Computed values

Calculations on Rb₂SnPo₅ [I4/mcm] with r2SCAN+rVV10 yield an E_form of -0.54 eV per atom.

Calculations on CdZnGeS4 [I-4] with HSE06 yield a calculated direct band gap of 3.36 eV and a ρ_calc of 3.80 g/cc.